With r2SCAN+SOC, we obtain for holes in INZr (R-3m) (remark: The undoped crystal's own electrons and holes change the coefficient by 10 μV/K or more up to 10¹⁸ per cm³ at 600 K and up to 10¹⁹ at 900 K, and the second set's often at heavier doping and lower temperature too. Those values hang on the gap, and on giving electrons and holes the same relaxation time. r2SCAN usually makes a gap too narrow. HSE06 gives these bands a gap of 1.07 eV) a maximum power factor divided by relaxation time at room temperature of 4.1 ×10¹⁰ W/(m K² s), a maximum power factor divided by relaxation time at 600 K of 11 ×10¹⁰ W/(m K² s) and a maximum power factor divided by relaxation time at 900 K of 19 ×10¹⁰ W/(m K² s).
With r2SCAN+SOC, we obtain for holes in diamond cubic Si (Fd-3m) (remark: The undoped crystal's own electrons and holes change the coefficient by 10 μV/K or more up to 10¹⁹ per cm³ at 900 K, and the second set's often at heavier doping and lower temperature too. Those values hang on the gap, and on giving electrons and holes the same relaxation time. r2SCAN usually makes a gap too narrow. HSE06 gives these bands a gap of 1.13 eV) an absolute Seebeck coefficient S(T = 900 K) at doping level N = 1e+18 cm⁻³ of 179 uV/K, an absolute Seebeck coefficient S(T = 900 K) at doping level N = 1e+19 cm⁻³ of 435 uV/K, an absolute Seebeck coefficient S(T = 900 K) at doping level N = 1e+20 cm⁻³ of 262 uV/K and an absolute Seebeck coefficient S(T = 900 K) at doping level N = 1e+21 cm⁻³ of 98 uV/K.
Calculations on amorphous Si82Y13Sc5 oxynitride with 38% N with a learned potential yield a density of 3.053 g/cm3, an atomic number density ρ0 of 78.128 atoms/nm³ and an average cation coordination number of 4.388.
Calculations on Hf3P2 (Pnma) with DFT-r2SCAN yield a spectral reflectance R(λ) at 450 nm of 43 %, a spectral reflectance R(λ) at 550 nm of 50 %, a spectral reflectance R(λ) at 633 nm of 51 % and a spectral reflectance R(λ) at 650 nm of 52 %.
Calculations on Ba2ScSr (Pmmm) with DFT (LDA) yield a volume per atom of 40.6 A^3/atom.
With DFT-r2SCAN, we obtain for Cu2Mg3Sc2 (Cmmm) a lightness (L*) of 87, a redness (a*) of 0.00, a b* (CIELAB color) of 9 and a C*ab of 9.
With r2SCAN+rVV10 with HSE06 band edges, we obtain for an O vacancy (V(O)) in BrOPr (P4/nmm) (in the growth that favours it most) (remark: further charges may be stable) a ΔHf (EF = E_VBM + Eg/2) of -0.90 eV.
Calculations on VCoRhGa (F-43m) with DFT-r2SCAN yield an interband absorption edge of 0.44 eV, a solar absorptance αs (opaque) of 44 %, a fraction of daylight transmitted by a 10-nm-thick film of 10 % and an avg. Im ε_inter for λ from 800 to 2500 nm of 28.
With DFT-r2SCAN, we obtain for Mn2Ga2Si (P-3m1) a bulk elastic modulus of 113 GPa.
With MS2, we obtain for AuBaMg2Si (I4mm) an electronic DOS in a window of about ±0.2 eV centered on the Fermi energy of 0.389 states/eV per atom.
With DFT-r2SCAN, we obtain for U2VS6 (P21/c) a U magnetic moment of 1.77 μB and a V magnetic moment of 1.36 μB.
Calculations on ThMn3Au2 (P6/mmm) with DFT-r2SCAN yield a formation energy from the elements of -0.37 eV atom⁻¹.